First-principles data

When Sn4O(PO4)2 in I-4 is calculated with r2SCAN, the crystal density is 4.45 g/cm3, the signed distance to the hull of all other phases (positive above) is 75 meV atom⁻¹ and the atomization energy per atom is 4.86 eV per atom.
We ran TPSS on Nb in Im-3m and found that its DOS near E_F (about ±0.2 eV) is 1.519 states/eV per atom and its average Fermi velocity is 5.594 10⁵ m/s.
When InAlN2 in P3m1 is calculated with PBE+D3, the CBM effective mass is 0.14 m0.
When hcp Re in P63/mmc is calculated with PBE, the lowest zone-center optical phonon frequency (negative if imaginary) is 80.54 cm⁻¹.
When Sr2Ni3Sn3O12 in C2 is calculated with r2SCAN, the largest atom-resolved magnetic moment is 1.63 μB, the net magnetization is 0.00 T and the energy change from FM to the most stable non-FM ordering is -2 meV per magnetic atom.
We ran HSE06 on RbNa2Zn3As3 in P63/mmc and found that its calculated direct band gap is 1.16 eV.
When CuAuH2Se2 in P2/c is calculated with r2SCAN+D4, the crystal density is 6.33 g/cm3 and the signed distance to the hull of all other phases (positive above) is 118 meV atom⁻¹.
We ran PBE on Cu4Mn3O8 in R-3m and found that its V/N is 11 A^3/atom.
We ran r2SCAN on Ca2CdIn in Fm-3m and found that its E_form is -0.5 eV per atom.
When Rb2Co2O5 in R-3m is calculated with r2SCAN+U, the net magnetic moment μ is 0.0 μ_B/atom.
When LiGdPb3Bi3 in R-3m is calculated with r2SCAN, the crystal density is 10.05 g/cm3, the signed distance to the hull of all other phases (positive above) is 122 meV atom⁻¹, the atomization energy per atom is 2.87 eV per atom and the density of states at the Fermi level is 0.49 per eV per atom.
When antifluorite Rb2O in Fm-3m is calculated with r2SCAN, the crystal density is 4.04 g/cm3, the signed distance to the hull of all other phases (positive above) is -142 meV atom⁻¹ and the atomization energy per atom is 2.50 eV per atom. Experiment gives it a density of 4 g/cm³ (cubic, 298 K) and a cohesive energy of 743 kJ/mol (atomization energy of the solid).